| Compound | Symmetry | System | Functional | Remark | Result | lab value |
|---|---|---|---|---|---|---|
| Cs3PuS3 | P-1 | - | r²SCAN+rVV10 | - | total magnetic moment per atom 0.0 Bohr magnetons per atom | - |
| non-crystalline Si0.46Y0.28Al0.26O1.436N0.196 | - | - | r2SCAN meta-GGA | a learned potential made the glass | formation energy per atom -2.971 eV per atom | - |
| C20H32Cl9In3P4 | P1 | - | r²SCAN+rVV10 | - | pressure coefficient of the band gap dE_g/dP 31.7 meV/GPa; calculated bandgap volume deformation potential α_V -0.32 eV; calculated dE_g^dir/d ln V -0.31 eV; K 10.0 GPa | - |
| CrB-type HfAl | Cmcm | - | r2SCAN meta-GGA | - | electrical resistivity at 300 K 25 micro-ohm cm | - |
| Y5PdAu4 | P4/mmm | - | r2SCAN meta-GGA | - | stiffness matrix element C11 141 GPa; stiffness matrix element C12 70.5 GPa; stiffness matrix element C13 74.2 GPa; stiffness matrix element C33 138 GPa; stiffness matrix element C44 32.2 GPa; stiffness matrix element C66 34.7 GPa | - |
| orthorhombic barium gold fluoride BaAuF | Cmcm | - | r²SCAN+rVV10 | - | R(450 nm) 40 %; R(550 nm) 33 %; R(633 nm) 29 %; R(650 nm) 29 % | - |
| cubic Laves phase YPt2(110)/WC-type MoP(10-11) junction | - | - | r²SCAN+rVV10 | - | ideal work of separation (W_sep) 3.24 J m⁻²; shortest nearest-neighbour distance across the interface 2.27 Å; Φ(YPt2) − Φ(MoP) -1.00 eV | - |
| monoclinic B1 F3 O1 Sr1 | P2_1/c | - | r2SCAN meta-GGA | - | energy above hull (E_hull) 4 meV per atom; energy of cohesion 5.79 eV per atom; density 4.10 g/cc | - |
| monoclinic Cu2 Hf1 S1 Te2 | C2/m | Hf-site Co, under the most favorable growth conditions for the defect | r²SCAN with HSE06 band edges | further charges may be stable | defect formation energy at the valence band maximum (q = -1) 1.43 eV; defect formation energy at the valence band maximum (q = -2) 1.88 eV; defect formation energy at the valence band maximum (q = -3) 3.05 eV | - |
| Ce5ThP6 | C2/m | - | HSE06 hybrid DFT | - | calculated E_gap 0.0 eV | - |
| BaSr2O3 | P-3m1 | La on Sr's site, in the growth that favours it most | r²SCAN with HSE06 band edges | further charges may be stable | formation energy for E_F in the middle of the band gap -1.78 eV | - |
| AgCuZnSnSe4 | I-4 | Pr on Ag's site, in the growth that favours it most | r²SCAN+rVV10 with HSE06 band edges | further charges may be stable | defect formation energy at the valence band maximum (q = +2) 1.71 eV; defect formation energy at the valence band maximum (q = +1) 2.25 eV; defect formation energy at the valence band maximum (q = 0) 2.81 eV | - |
| cubic barium yttrium hafnium oxide Ba2YHfO6 | Fm-3m | - | r2SCAN meta-GGA | - | calculated E_gap 0.0 eV | - |
| tetragonal intermetallic CaMgZn | I4mm | - | r2SCAN meta-GGA | - | density 2.997 g/cc; ⟨d_NN⟩ 2.953 Å; a 3.514 Å; c 11.64 Å; ⟨d_NN⟩ (Zn site, 12-fold coordination) 3.174 Å | - |
| RuCu3Al6 | P3m1 | - | PET-OMat-S (machine-learned potential) | - | min. optical phonon freq. at Γ (imag. as negative) 83.86 cm⁻¹ | - |
| rhombohedral TlSbTe2(0001)/cubic GaAs(111)B heterojunction | - | - | r²SCAN+rVV10 with HSE06 band edges | - | valence band step from GaAs to TlSbTe2 -0.290 eV; conduction band step from GaAs to TlSbTe2 -1.49 eV | - |
| amorphous C53Si47 at 2.406 g/cm³ | - | - | r²SCAN+rVV10 | a learned potential made the glass; the glass is under strong stress; this method failed its lab check; its conductivities tend to be low | thermal conductivity (Allen-Feldman, 100 K) 0.463 W/mK; thermal conductivity (Allen-Feldman, 150 K) 0.726 W/mK; thermal conductivity (Allen-Feldman, 200 K) 0.909 W/mK; thermal conductivity (Allen-Feldman, 250 K) 1.03 W/mK; thermal conductivity (Allen-Feldman, 400 K) 1.22 W/mK; thermal conductivity (Allen-Feldman, 500 K) 1.28 W/mK | - |
| monoclinic nickel palladium antimonide NiPdSb6 | C2/m | - | r²SCAN+rVV10 | - | principal EFG component V_zz at the Ni site -1.35 ×10²¹ V/m²; asymmetry parameter of the electric field gradient at Ni 0.46; Ni NQCC (absolute value) 5.28 MHz; highest ν_NQR(Ni) 2.73 MHz; principal EFG component V_zz at the Pd site -1.20 ×10²¹ V/m²; asymmetry parameter of the electric field gradient at Pd 0.52 | - |
| tetragonal lanthanum nickel palladium carbide La2NiPdC | P4/mmm | - | r2SCAN meta-GGA | - | enthalpy of formation -0.5 eV per atom | - |
| orthorhombic strontium zincate (SrZnO2) | Pnma | temperature: 600 K | r2SCAN meta-GGA | - | phononic part of the thermal conductivity 2.7 W/mK; isotopically pure lattice thermal conductivity 2.7 W/mK; κ_lat (grain size 100 nm) 2.3 W/mK; thermal diffusivity α (lattice only) 0.93 mm²/s; volumetric heat capacity at constant volume 2.88 MJ/(m³ K); C_v-weighted anharmonic phonon linewidth as % of frequency 6.3 | - |
| monoclinic iridium platinum boride IrPt3B2 | C2/m | - | r2SCAN meta-GGA | - | modulus of elasticity in shear 53.7 GPa; elastic modulus 151 GPa; Poisson's ratio ν 0.40; density 17.1 g/cc; K 255 GPa; universal anisotropy factor A_U 9.3 | - |
| orthorhombic intermetallic Hf2Al3 | Fdd2 | - | r2SCAN meta-GGA | - | density 8.10 g/cc; decomposition energy ΔE_d (compound minus competing phases) 20 meV per atom; energy of cohesion 5.18 eV per atom; density of states at the Fermi level 0.45 per eV per atom | density = 8.036 g/cm³ (X-ray) |
| hexagonal samarium nickel arsenide Sm6Ni20As13 | P-6 | - | r²SCAN+rVV10 | - | cell volume per atom 15 Å^3/atom | - |
| orthorhombic intermetallic Mg14GaBi | Amm2 | - | r2SCAN meta-GGA | - | plasma frequency 4.95 eV; RMS Fermi velocity 7.67 ×10⁵ m/s; ρ_0λ product 16.3 ×10⁻¹⁶ Ω m²; ħω_p,min 4.85 eV; highest plasma frequency ω_p in any direction 5.02 eV; product of resistivity and electron mean free path along the most favourable axis 15.9 ×10⁻¹⁶ Ω m² | - |
| orthorhombic barium aluminum silicide Ba2AlSi3 | Imm2 | - | PET-OMat-S (machine-learned potential) | - | K_0 46 GPa | - |
| monoclinic lithium yttrium neptunium sulfide Li2Y2NpS6 | C2/m | - | r²SCAN shifted to the HSE06 gap | - | n_∞ 2.27; ε_inf 5.15; optical constant n at 589 nm 2.37; optical anisotropy Δn in the long-wavelength limit 0.146; Δn at 589 nm 0.174; Abbe coefficient 15 | - |
| orthorhombic titanium vanadium tin oxide Ti5VSn2O2 | Amm2 | under 6 GPa | r2SCAN meta-GGA | - | a 8.149 Å; cell length b 3.094 Å; c 11.23 Å; density 6.567 g/cc; ⟨d_NN⟩ 2.203 Å; shortest center-to-vertex distance in the O coordination polyhedron 2.052 Å | - |
| TiPdCu2Zn | P21/m | - | r2SCAN meta-GGA | - | local magnetic moment on Ti 0.16 μ_B | - |
| rhombohedral intermetallic Sc2Hf3Zn2 | R3m | - | r2SCAN meta-GGA | - | Sc 3d PDOS at E_F (states/eV/Sc atom) 0.67; Hf 5d PDOS at E_F (states/eV/Hf atom) 0.47; Zn 3d PDOS at E_F (states/eV/Zn atom) 0.011 | - |
| monoclinic vanadium chromium arsenide V2CrAs4 | C2/m | - | r2SCAN meta-GGA | - | V 3d electron count per atom (filled states) 3.9; V 3d-band center vs. E_F (occupied states) -2.09 eV; Cr 3d electron count per atom (filled states) 5.0; Cr 3d-band center vs. E_F (occupied states) -2.44 eV; As 4s electron count per atom (filled states) 1.7; As 4s-band center vs. E_F (occupied states) -11.12 eV | - |
| triclinic C4H8AsOPS2 | P-1 | - | r²SCAN+rVV10 | - | principal EFG component V_zz at the O site 8.69 ×10²¹ V/m²; asymmetry parameter of the electric field gradient at O 0.26; O NQCC (absolute value) 5.38 MHz; highest ν_NQR(O) 1.59 MHz | - |
| orthorhombic Cd1 Cu2 S2 Si1 Te2 | Fmm2 | - | r2SCAN meta-GGA | - | stiffness matrix element C11 102 GPa; stiffness matrix element C12 31.8 GPa; stiffness matrix element C13 55.0 GPa; stiffness matrix element C22 113 GPa; stiffness matrix element C23 47.6 GPa; stiffness matrix element C33 81.3 GPa | - |